DFT results

We ran DFT (r2SCAN) on tetragonal BeZnSe2 in I-42d and found that its ρ_calc is 4.880 g/cm3, its mean NN distance is 2.296 Å, its a is 5.434 Å, its cell length c is 10.71 Å and its average distance from Zn to its 4 nearest neighbors is 2.444 Å.
When Li7OsO6 in P1 is calculated with DFT (r2SCAN), the ΔE_hull is 2 meV atom⁻¹, the cohesion energy is 4.47 eV per atom, the ρ_calc is 4.54 g/cm3 and the DFT+SOC formation energy is -1.881 eV per atom.
We ran r2SCAN+rVV10 on orthorhombic YCuAg3Zn2 in Fmm2 and found that its E_form is -0.18 eV per atom.
When a neutral K monovacancy (next to 2 Cs, 4 Cu, 5 K and 4 P) in monoclinic CsK3Cu2P2 in Pm (32-atom supercell, elemental reference states) is calculated with MACE-MPA-0 (machine-learned potential), the formation energy E_f is 0.06 eV.
When V_Si-mediated B_Si diffusion in diamond-cubic Si (q = 0, unpaired electrons: 1) is calculated with hybrid DFT (HSE06) (remark: this method missed its lab check), the E_mig for diffusion in three dimensions is 2.55 eV.
When rhombohedral Ge6SiC in R3m ([0001] axis strained uniaxially by -1%) is calculated with DFT (LDA), the volume per atom is 18.7 Å^3/atom.
When a neutral O monovacancy in cubic Ca6HfO8 in Fm-3m (24e site (0.22, 0, 0), under O-rich conditions) is calculated with DFT (r2SCAN), the unrelaxed defect formation energy is 7.29 eV and the variation of the total magnetic moment is 0.0 Bohr magnetons.
When triclinic C18H18O2 in P-1 is calculated with r2SCAN+rVV10 shifted to the HSE06 gap, the principal refractive index at 589 nm (24° from b) is 1.54, the refractive index n at 30° from [100] (λ = 589 nm) is 1.86 and the n (λ = 589 nm, E at 9° to c) is 1.95.